Crystal, Space group, Case, Method, Remark, Result
BiMnS2Br, "C2/m, no. 12", -, DFT-r2SCAN, -, effective mass of electrons 0.50 mₑ
Ba2GeSb4S10, "P42/mbc, no. 135", "Vac_S, crystallographic site 16i, (x, y, z) = (0.02, 0.32, 0.13)", r2SCAN+rVV10 with HSE06 band edges, further charges may be stable, zero-phonon line for electron capture in charge state +2 1.18 eV; reorganization energy for electron capture by the q = +2 defect 0.66 eV; average phonon energy ⟨ħω⟩ for electron trapping at a defect of charge +2 21 meV; lower limit on the Huang–Rhys factor for electron capture by a center of charge +2 31.0; classical CC-diagram barrier to nonradiative electron trapping by a defect of charge +2 0.10 eV; luminescence peak if a centre of charge +2 captures an electron radiatively 0.52 eV
WNi2, "Immm, no. 71", -, DFT-r2SCAN, -, ΔEf -0.04 eV/atom
bismuth copper oxytelluride, "P4/nmm, no. 129", -, DFT-r2SCAN, -, net spin moment 0.00 Bohr magnetons per atom